formula  symmetry  method  result
Zr2IrSi2  P4/mbm  DFT-r2SCAN  unit cell volume (Z = 2) 166.2 Å³
thallium (Tl)  Im-3m  DFT-PBEsol  unit cell volume (2 atoms) 57.18 Å³